CsSiBr3 (R3m) / r2SCAN / total spin moment per formula unit 0.00 μB
MnFe3 (P4/mmm) / LAK (remark: other calculations of this phase find no net moment) / net magnetic moment 11.29 μB/formula unit
Mg2MnIrO6 (R3) / r²SCAN+U / net moment 2.0 μB/formula unit
NbVB2 (Cmcm) / r2SCAN / magnetic moment per formula unit 0.00 μB
RbCu3O2 (P-3m1) / r2SCAN / magnetic moment 0.00 μB/formula unit
CoZn5O6 (P3m1) / PBE (remark: another spin order may be lower) / magnetic moment 3.05 μB per formula unit
SrMgSi (Pnma) / r2SCAN / magnetic moment 0.00 μB/formula unit
SrMgCoF6 (P-31c) / PBE+U / net moment 3.00 μB/formula unit
InSbSe (P3m1) / r²SCAN+rVV10 / total magnetization 0.00 μB per formula unit
Ag2MgHfO4 (C2/c) / r2SCAN / magnetic moment 0.00 μB per formula unit
L12 VPd3 / r²SCAN+rVV10 (remark: not the ground state; doubtful) / net magnetic moment 1.32 μB/formula unit
Li4Cu2TaVS8 (P-4m2) / r2SCAN / total magnetization per formula unit 0.00 Bohr magnetons
Al2ZrTe6 (Pm) / r²SCAN+D4 / magnetic moment per formula unit 0.00 μB
WRe2Ni9 (P63/mmc) / r2SCAN (remark: the magnetic order is undecided) / total magnetization 0.00 μB per formula unit
Ta2ReRu (Fm-3m) / r2SCAN / net moment 0.00 μB/formula unit
GdFe3(BO3)4 (R32) / rVV10 (remark: in its own antiferromagnetic order) / magnetic moment 0.00 μB per formula unit
UOsB4 (Cmmm) / r2SCAN / magnetic moment 0.00 μB/formula unit
ScRe2O6 (P2_1/c) / r²SCAN+rVV10 / total spin moment 0.00 μB per formula unit
Fe3Al (I4/mmm) / r2SCAN / magnetic moment 6.94 μB/formula unit
AgZn2(PO4)2 (I4cm) / r2SCAN / total magnetization per formula unit 0.00 Bohr magnetons
Hf16O31Te (P1) / r2SCAN / total spin moment 0.00 μB/formula unit
CsTiF4 (Cmcm) / r2SCAN / net magnetic moment 0.00 μB per formula unit
CrRu2Ir5 (Cmmm) / PBE / magnetic moment per formula unit 0.00 μB
Ra2BaIrO6 (C2/m) / r2SCAN / magnetic moment 0.00 μB/formula unit